Calculated properties

At the r2SCAN+rVV10 level, Pu2AgRbSe4 (Cmcm, orthorhombic) shows a heat of formation of -1.54 eV per atom.

At the r2SCAN meta-GGA level, MnSr2N3 (P-1, triclinic) shows a heat of formation of -0.92 eV per atom.

According to rev-vdW-DF2, TeSe2 (R-3m) has a heat of formation of 0.00 eV per atom.

According to r2SCAN meta-GGA, WMnMg2N4 (P3m1, trigonal) has a heat of formation of -0.94 eV per atom.

At the r2SCAN meta-GGA level, Na3MgHP2O8 (P-1) shows a heat of formation of -2.43 eV per atom.

At the r2SCAN+rVV10 level, C2H8N6O2 (Pna21, orthorhombic) shows a heat of formation of -0.31 eV per atom.

According to r2SCAN meta-GGA, Ga2Ti2N (Cm, monoclinic) has a heat of formation of -1.04 eV per atom.

At the r2SCAN meta-GGA level, Ir4Ru4Ni (I4/mmm, tetragonal) shows a heat of formation of 0.00 eV per atom.

At the r2SCAN+rVV10 level, Zr3As4 (P4/nmm, tetragonal) (spin-restricted) shows a heat of formation of -1.14 eV per atom.

According to MACE-MPA-0 (machine-learned potential), TaWFe4 (P-3m1) has a heat of formation of -0.10 eV per atom.

At the DFT (PBEsol) level, YGG (Y3Ga5O12) (Ia-3d, cubic) shows a heat of formation of -2.64 eV per atom.

At the r2SCAN meta-GGA level, Os2Si (Pbam) shows a heat of formation of -0.20 eV per atom.

At the DFT (PBEsol) level, YInSc2N4 (P4mm, tetragonal) shows a heat of formation of -1.44 eV per atom.

According to r2SCAN+rVV10, C16H12F3NO4S (P-1, triclinic) has a heat of formation of -0.39 eV per atom.

At the r2SCAN+U+rVV10 level, WTl2RbCl8 (P2/m, monoclinic) shows a heat of formation of -1.22 eV per atom.

At the HSE06 hybrid DFT level, In2CuPSe2 (I-4m2, tetragonal) shows a heat of formation of -0.51 eV per atom.

According to r2SCAN meta-GGA, Ta4C2PS (P-6m2, hexagonal) has a heat of formation of -0.82 eV per atom.

At the r2SCAN+SOC level, SnSiC (Cm, monoclinic) shows a heat of formation of 0.57 eV per atom.

According to vdW-DF-cx, TaAlGe (Cmcm) (remark: doubtful: it includes the strain energy of another functional's geometry) has a heat of formation of -0.19 eV per atom.

At the SevenNet-l3i5 (machine-learned potential) level, CrMoRu2N4 (P-6m2, hexagonal) shows a heat of formation of 0.02 eV per atom.

According to DFT (PBEsol), FeMoP (Pnma, orthorhombic) has a heat of formation of -0.72 eV per atom.

At the r2SCAN meta-GGA level, a disordered solid solution of Zr5Ge1.5Ga1.5 (P63/mcm, hexagonal) shows a heat of formation of -0.74 eV per atom.

According to DFT (PBEsol), BaHfS3 (R-3c) has a heat of formation of -1.91 eV per atom.

At the DFT-LDA level, C4I4S3 (P-1, triclinic) (remark: doubtful: it includes the strain energy of another functional's geometry) shows a heat of formation of 0.15 eV per atom.

At the vdW-DF2 level, PdHf2Si2 (Immm, orthorhombic) shows a heat of formation of -0.54 eV per atom.

According to DFT-LDA, BiIn2AuSe2 (I-4m2, tetragonal) (remark: doubtful: it includes the strain energy of another functional's geometry) has a heat of formation of -0.08 eV per atom.

At the PET-OMat-S (machine-learned potential) level, Ba6MgAu (I4/mmm) shows a heat of formation of -0.16 eV per atom.

According to r2SCAN meta-GGA, hexagonal LiBH4 (P63mc) has a heat of formation of -0.34 eV per atom. Measurements on LiBH4 (Pnma) find a formation enthalpy of -194.2 kJ/mol.

At the DFT-LDA level, AuRbO2 (C2/m, monoclinic) (remark: doubtful: it includes the strain energy of another functional's geometry) shows a heat of formation of -0.98 eV per atom.

At the r2SCAN+rVV10 level, SnScBiO5 (P212121, orthorhombic) shows a heat of formation of -2.38 eV per atom.

At the r2SCAN meta-GGA level, ZnAg2Pd3 (Cmmm, orthorhombic) shows a heat of formation of -0.26 eV per atom.

At the r2SCAN meta-GGA level, Rb2(O2)(OH) (Fmmm) shows a heat of formation of -1.14 eV per atom.